Task: estimate the DFT (PBEsol) result for HfTi₂Pt₂NiAl₃ [Amm2, orthorhombic].
Answer: volume of the unit cell 278.5 Å³, number of formula units Z 2 and volume per atom 15.47 Å³

Q: What does SevenNet-0 (machine-learned potential) give for WCo2 [Fd-3m]?
A: The volume of the unit cell is 292.1 Å³ and the number of formula units Z is 8.

Task: estimate the DFT (r2SCAN) result for HfZrCN [I-4m2].
Answer: volume of the unit cell 196.7 Å³, number of formula units Z 4 and volume per atom 12.29 Å³

Task: estimate the DFT (r2SCAN) result for hexagonal Pt₂Si.
Answer: volume of the unit cell 131.0 Å³, number of formula units Z 3 and volume per atom 14.56 Å³

Q: What does PW91 give for tetragonal Be₁₂Ti?
A: The volume of the unit cell is 223.0 Å³, the number of formula units Z is 2 and the volume per atom is 8.576 Å³.

Task: estimate the r²SCAN+U result for Al₁₂Mo₁₂O₃₅N [Cm, monoclinic].
Answer: volume of the unit cell 1438 Å³ and number of atoms in the cell 120

Q: What does DFT (PBE) give for fcc Ca [Fm3̄m, cubic]?
A: The volume of the unit cell is 168.8 Å³ and the number of atoms in the cell is 4.

Task: estimate the DFT (r2SCAN) result for B₄AlSb₃As₂ [Imm2, orthorhombic].
Answer: volume of the unit cell 362.8 Å³ and number of atoms in the cell 20